Computed values

- tetragonal BiAu2Ag (P4/mmm): r2SCAN energy width ΔE of the hyperbolic window 0.00 eV, average interband contribution to Im(ε) in the 800–2500 nm range 40
- monoclinic TiHf5N5 (C2/m): r2SCAN energy width ΔE of the hyperbolic window 0.00 eV, average interband contribution to Im(ε) in the 800–2500 nm range 44
- rhombohedral Ga4Pt2NiSr (R-3m): r2SCAN energy width ΔE of the hyperbolic window 0.00 eV, average interband contribution to Im(ε) in the 800–2500 nm range 32
- orthorhombic Zn4NiMg (Pmma): r2SCAN energy width ΔE of the hyperbolic window 0.00 eV, average interband contribution to Im(ε) in the 800–2500 nm range 49
- SnIrSe3 (P21/m): r²SCAN+rVV10 energy width ΔE of the hyperbolic window 0.05 eV, average interband contribution to Im(ε) in the 800–2500 nm range 10
- tetragonal Ni4ScAs2 (P4_2/mnm): r2SCAN energy width ΔE of the hyperbolic window 0.00 eV, average interband contribution to Im(ε) in the 800–2500 nm range 43
- tetragonal AlAg3Y4 (P4/mmm): r2SCAN energy width ΔE of the hyperbolic window 0.00 eV, average interband contribution to Im(ε) in the 800–2500 nm range 33
- Y2ZnGa8 (P4/mmm): r2SCAN energy width ΔE of the hyperbolic window 0.00 eV, average interband contribution to Im(ε) in the 800–2500 nm range 62
- hexagonal Ni7Ti (P-6m2): r2SCAN energy width ΔE of the hyperbolic window 0.00 eV, average interband contribution to Im(ε) in the 800–2500 nm range 55
- tetragonal GaPt6Cr (P4/mmm): r2SCAN energy width ΔE of the hyperbolic window 0.00 eV, average interband contribution to Im(ε) in the 800–2500 nm range 40
- orthorhombic Cu3Sr2Ge (Fmmm): r2SCAN energy width ΔE of the hyperbolic window 0.24 eV, average interband contribution to Im(ε) in the 800–2500 nm range 30
- Ti4NiZn5 (P4/mmm): r2SCAN energy width ΔE of the hyperbolic window 0.00 eV, average interband contribution to Im(ε) in the 800–2500 nm range 31
- Sr6Au5Sn (Immm): r2SCAN energy width ΔE of the hyperbolic window 0.00 eV, average interband contribution to Im(ε) in the 800–2500 nm range 30
- orthorhombic Zn5PtY2 (Cmcm): r2SCAN energy width ΔE of the hyperbolic window 0.00 eV, average interband contribution to Im(ε) in the 800–2500 nm range 60
- orthorhombic SnTl5Ca6 (Cmmm): r2SCAN energy width ΔE of the hyperbolic window 0.00 eV, average interband contribution to Im(ε) in the 800–2500 nm range 25
- orthorhombic Zn5Ag4Ca2 (Fmmm): r2SCAN energy width ΔE of the hyperbolic window 0.00 eV, average interband contribution to Im(ε) in the 800–2500 nm range 35
- tetragonal InPd4Y5 (P4/mmm): r2SCAN energy width ΔE of the hyperbolic window 0.00 eV, average interband contribution to Im(ε) in the 800–2500 nm range 20
- monoclinic Pd2KP2 (C2/m): r2SCAN energy width ΔE of the hyperbolic window 0.78 eV, average interband contribution to Im(ε) in the 800–2500 nm range 3.5
- tetragonal SnPtMg2Sr (I4mm): r2SCAN energy width ΔE of the hyperbolic window 0.00 eV, average interband contribution to Im(ε) in the 800–2500 nm range 21
- orthorhombic GaIn3Mg2 (Pmm2): r2SCAN energy width ΔE of the hyperbolic window 0.00 eV, average interband contribution to Im(ε) in the 800–2500 nm range 49
- Sr2LaPt4Sn3 (P-4m2): r2SCAN energy width ΔE of the hyperbolic window 0.00 eV, average interband contribution to Im(ε) in the 800–2500 nm range 30
- tetragonal AlGa4Pd3Y2 (P-4m2): r2SCAN energy width ΔE of the hyperbolic window 0.00 eV, average interband contribution to Im(ε) in the 800–2500 nm range 35
- rhombohedral Ga5Zn12Ca2 (R-3m): r2SCAN energy width ΔE of the hyperbolic window 0.00 eV, average interband contribution to Im(ε) in the 800–2500 nm range 83
- rhombohedral AgRh2Sc4 (R-3m): r2SCAN energy width ΔE of the hyperbolic window 0.00 eV, average interband contribution to Im(ε) in the 800–2500 nm range 28
- tetragonal SnIn4ZrMg2 (I4/mmm): r2SCAN energy width ΔE of the hyperbolic window 0.00 eV, average interband contribution to Im(ε) in the 800–2500 nm range 60
- orthorhombic V4BC2 (Cmcm): r2SCAN energy width ΔE of the hyperbolic window 0.00 eV, average interband contribution to Im(ε) in the 800–2500 nm range 49
- Hg3PF6 (P-31m): r2SCAN energy width ΔE of the hyperbolic window 3.69 eV, average interband contribution to Im(ε) in the 800–2500 nm range 0.38
- tetragonal Pt4Pd4Hf (I4/mmm): r2SCAN energy width ΔE of the hyperbolic window 0.00 eV, average interband contribution to Im(ε) in the 800–2500 nm range 44
- hexagonal Cu10Ge3 (P6_3/m): r2SCAN energy width ΔE of the hyperbolic window 0.00 eV, average interband contribution to Im(ε) in the 800–2500 nm range 36
- orthorhombic Ga2Sr2Ge3 (Cmcm): r2SCAN energy width ΔE of the hyperbolic window 0.00 eV, average interband contribution to Im(ε) in the 800–2500 nm range 40
- hexagonal Ag3Pd2La (P6/mmm): r2SCAN energy width ΔE of the hyperbolic window 0.00 eV, average interband contribution to Im(ε) in the 800–2500 nm range 47
- monoclinic In3Ir2Sr2 (C2/m): r2SCAN energy width ΔE of the hyperbolic window 0.00 eV, average interband contribution to Im(ε) in the 800–2500 nm range 33